First-principles data

LaRhSn2 [Cmcm, No. 63], dilute solid solution of copper; DFT (r2SCAN) (remark: it replaces Rh; with a chemical potential of -1.02 eV for the replaced atom); solution energy referenced to the solute's elemental chemical potential: -0.15 eV
Ba24Sn7RuO40 [C2, No. 5]; DFT (r2SCAN) (remark: the magnetic order is undecided); max. atomic moment: 0.96 μB; magnetization: 0.02 T; energetic preference for ferromagnetism over the lowest-lying alternative ordering: 0.0 meV per magnetic atom
Y3NiHg2In3 [P-62m, No. 189]; DFT (r2SCAN); Drude plasma frequency: 3.28 eV; r.m.s. Fermi speed: 4.83 ×10⁵ m/s; ρλ: 23.1 ×10⁻¹⁶ Ω m²; minimum plasma frequency: 1.98 eV; maximum plasma frequency: 4.94 eV; ρλ product along the best axis: 10.3 ×10⁻¹⁶ Ω m²
RbPaOS2 [P21/m, No. 11]; r2SCAN+rVV10; average electron effective mass: 26.00 m0
Cu3B7O13Br [F-43c, No. 219]; DFT (r2SCAN); hull distance: 0.0 meV atom⁻¹; cohesive energy: 5.97 eV atom⁻¹; calculated density: 4.31 g/cm³
beta-AgVO3 [Cm, No. 8]; DFT (r2SCAN); highest polar LO phonon frequency: 919 cm⁻¹
HgCd3Se4 [P-43m], on the lattice of HgZn3Se4; DFT (r2SCAN); lowest zone-center optical phonon frequency (negative if imaginary): -43.16 cm⁻¹
GaN(10-10)–Ni2B interface; r2SCAN with HSE06 band edges (remark: this method failed its lab check); n-SBH: 0.92 eV; p-SBH: 2.24 eV
NbRuMo6 [P4/mmm, No. 123]; DFT (PBEsol); calculated E_gap: 0.00 eV
Li5La5Si4N12 [P-4b2], Mg on Li's site, site 2c at 0 0.5 0, in the growth that favours it most; r2SCAN with HSE06 band edges (remark: further charges may be stable); E_form at the VBM (q = +1): -2.35 eV; E_form at the VBM (q = 0): 1.13 eV
amorphous barium tellurium oxide (Ba/(Ba+Te) = 0.1); r2SCAN+rVV10 (remark: a learned potential made the glass); minimum thermal conductivity κ_min at 300 K from the Cahill model: 0.54 W/mK; high-temperature limit of the Cahill-Pohl minimum thermal conductivity: 0.56 W/mK; P-wave velocity VP: 3.13 km s⁻¹; shear sound velocity: 1.71 km s⁻¹
Sr4AsP2 [I-42d, No. 122]; r2SCAN+rVV10; volume: 28.6 A^3/atom
FePd [Pm-3m, No. 221]; DFT (r2SCAN) (remark: not the ground state); density of states N(E) averaged over approximately EF ± 0.2 eV: 1.024 states/eV per atom; mean Fermi speed: 3.378 10⁵ m/s; spin polarization P close to the Fermi level: -78.56 %; largest on-site spin moment: 3.263 μB [measured: FePd (CuAuI type, P4/mmm): ordered moment = 2.85 μB (for Fe)]
Mg2InMoO6 [P1, No. 1]; r2SCAN+U; formation energy from the elements: -2.38 eV atom⁻¹
PdB2O4 [I-42d, No. 122], CB electrons; r2SCAN + SOC (remark: The undoped crystal's own electrons and holes change the coefficient by 10 μV/K or more up to 10¹⁸ per cm³ at 900 K, and the second set's often at heavier doping and lower temperature too. Those values hang on the gap, and on giving electrons and holes the same relaxation time. r2SCAN usually makes a gap too narrow. HSE06 gives these bands a gap of 2.92 eV); peak τ-scaled power factor σS²/τ at 300 K: 5.7 ×10¹⁰ W/(m K² s); peak τ-scaled power factor σS²/τ at 600 K: 13 ×10¹⁰ W/(m K² s); peak τ-scaled power factor σS²/τ at 900 K: 16 ×10¹⁰ W/(m K² s)
Mg5MnAu6 [Immm, No. 71]; DFT (r2SCAN); Mn 3d partial density of states at the Fermi level per eV per Mn atom: 0.38; Au 5d partial density of states at the Fermi level per eV per Au atom: 0.049
MnAlGeO5 [Pnnm]; r2SCAN+U; G: 65.1 GPa; Young's modulus: 167 GPa; Poisson's ratio: 0.28; calculated density: 4.00 g/cm³; bulk modulus B: 123 GPa; universal anisotropic index: 0.40
NbRu2Ir [P4/mmm, No. 123], (111) surface, terminated by NbRu2Ir over NbRu2Ir; DFT (r2SCAN); work function Φ: 4.72 eV
ScHf3N4 [Pm-3m, No. 221], N interstitial; DFT (r2SCAN); volume change on inserting one N atom: 13.5 Å^3; N-induced change in net cell magnetic moment (one atom added): 0.00 μB
Ni4BiSn2Sb [I4/mmm, No. 139]; DFT (PBEsol); formation energy from the elements: 0.08 eV atom⁻¹
Ca4GeSe5 [I4]; r2SCAN+rVV10 and r2SCAN; highest thickness-shear piezoelectric coupling K²: 3.1 %; highest e31,f under substrate clamping: 0.55 C/m2; energy harvesting figure of merit in the optimum orientation: 1.2 GPa
MnIrCuGa [F-43m]; DFT (r2SCAN); absorption cross section per unit volume of a small sphere in water from 400 to 700 nm: 15 μm²/μm³; absorption cross section per unit volume of a small sphere in water from 700 to 1350 nm: 5.0 μm²/μm³
Tl3Pu2VS6 [C2/m, No. 12]; DFT (r2SCAN); electric field gradient Vzz at V: -2.92 ×10²¹ V/m²; EFG asymmetry parameter η at the V site: 0.23; V quadrupolar coupling magnitude: 3.67 MHz; highest NQR transition frequency for V: 0.782 MHz
L21 Ru2CrSi, double counting: fixed, bands: r2scan, kelvin: 600; r2SCAN+DMFT at 600 K with a fixed double counting; relative DMFT spectral weight of the magnetic ions at the poorer gap edge (taken as 0 for no gap or a gap set by a wide band): 43 %
Pm-3m TaIr3(110) on Cm ScAl3N4(010) [wurtzite (11-20)]; r2SCAN+rVV10 with HSE06 band edges (remark: this method failed a lab check: a barrier's change between two metals on one substrate); n-SBH: 2.52 eV; p-SBH: 2.52 eV
RhIn3 [P42/mnm, No. 136], (001) surface, terminated by In over RhIn; DFT (r2SCAN); average surface stress (fxx + fyy)/2 (positive in tension): 0.2 N/m
GdHBrF [R-3m, No. 166]; r2SCAN+rVV10; electric field gradient Vzz at F: 1.47 ×10²¹ V/m²; EFG asymmetry parameter η at the F site: 0.00
Ge4SeS3 [Pm, No. 6], (001) surface, terminated by Se over Ge, from the bulk band edges; r2SCAN+rVV10; surface ionisation energy: 4.85 eV
FeTe2O5 [Pna21, No. 33]; r2SCAN+U; Fe 3d PDOS per atom integrated over occupied states: 6.1; VBM-referenced center of mass of the occupied Fe 3d partial DOS: -3.35 eV; Te 5s PDOS per atom integrated over occupied states: 1.4; VBM-referenced center of mass of the occupied Te 5s partial DOS: -9.56 eV; Te 5p PDOS per atom integrated over occupied states: 1.9; VBM-referenced center of mass of the occupied Te 5p partial DOS: -5.77 eV
Cu6BiSn [P-6m2, No. 187]; SevenNet-l3i5 (machine-learned potential) (remark: without LO-TO splitting); highest Γ-point phonon frequency: 210 cm⁻¹
anti-CdCl2-type Y2C; r2SCAN+rVV10; √⟨u_c²⟩ of Y at 298 K: 0.074 Å; √⟨u_⊥c²⟩ of Y at 298 K: 0.078 Å; √⟨u_c²⟩ of C at 298 K: 0.091 Å; √⟨u_⊥c²⟩ of C at 298 K: 0.084 Å
SrCaMgSbP [Cmc21, No. 36]; hybrid DFT (HSE06); calculated E_gap: 1.43 eV